BeSiN2 (No. 115), temperature: 300, grain: 20 | Boltzmann equation in PET-MAD, on a structure that the potential relaxed and DFT didn't | mean lattice thermal conductivity in grains of 20 nm at 300 K by the Boltzmann equation in a learned potential: 38.06 W/(m K)